DFT results

AgTa (P4/nmm, tetragonal) by PET-OMAD-S (machine-learned potential) => cell volume (4 atoms) 68.80 Å³